r²SCAN gives MgV6Ge6 (P6/mmm) a unit cell volume (Z = 1) of 197.6 Å³. r²SCAN gives MgZr4Pd5 (P4/mmm) a unit cell volume (10 atoms) of 181.0 Å³.